Computed values

Calculations on La2Cr3O12 (#70) with r²SCAN yield a 11 component of the elastic stiffness tensor in Voigt notation of 174 GPa, a 12 component of the elastic stiffness tensor in Voigt notation of 40.2 GPa, a 13 component of the elastic stiffness tensor in Voigt notation of 36.4 GPa, a 22 component of the elastic stiffness tensor in Voigt notation of 74.0 GPa, a 23 component of the elastic stiffness tensor in Voigt notation of 60.0 GPa and a 33 component of the elastic stiffness tensor in Voigt notation of 63.7 GPa.

With HSE06 + spin-orbit coupling, we obtain for valence-band holes in Sr3Ge2B6O16 (#2) (remark: The holes are so heavy that they may hop rather than move in bands, which the calculation assumes) a maximum PF/τ at 300 K of 6.7 ×10¹⁰ W/(m K² s), a maximum PF/τ at 600 K of 7.7 ×10¹⁰ W/(m K² s) and a maximum PF/τ at 900 K of 7.4 ×10¹⁰ W/(m K² s).

Calculations on TiFe4Si3 (#123) with r²SCAN yield a shear modulus μ of 172 GPa and a Young's modulus (Y) of 423 GPa.

With r²SCAN, we obtain for Na2PdSe2 (Immm) a hull distance of 14 meV atom⁻¹, a cohesive energy (E_coh) of 3.20 eV per atom and a volumetric mass density of 4.63 g/cc.